Formula  Symmetry  Method  Result
TaNbMo2P4  Pmm2  PET-OMat-S (machine-learned potential)  cell volume V (8 atoms) 122.2 Å³
Pd8In2SnPbSb4  Cmmm, no. 65  HSEsol  unit cell volume (Z = 2) 633.7 Å³; volume per atom 19.80 Å³